DFT results

In3PTe2 (R3m); HSE06; calculated min. direct gap: 1.16 eV
HfSiC2 (P3m1); LDA; lowest q = 0 optical phonon frequency ν_opt (minus sign if imaginary): 162.3 1/cm
MnCuKSe2 (I-4m2); r²SCAN+rVV10; maximum on-site magnetic moment: 4.06 μB; μ0M: 0.00 T; magnetic energy difference ΔE = E_other − EFM (lowest-energy other order): -138 meV per magnetic atom
NiCu4Ge2S7 (C2); r2SCAN; E_form: -0.42 eV per atom
ordered Ge0.25Si0.75 (R3m), +1.5% biaxial strain in the (0001) plane; GW (G0W0@PBE); calculated direct band gap: 1.267 eV
Bi4Pd3K (P-3m1); r²SCAN+rVV10, from the Fermi surface; average plasma frequency: 4.03 eV
BeBa2As2 (Ibam); r2SCAN; crystal density: 4.99 g cm⁻³; cohesive energy Ec: 3.82 eV per atom
CaRbBr3 (Pnma); DD-r²SCANH with spin-orbit coupling; calculated electronic band gap: 7.46 eV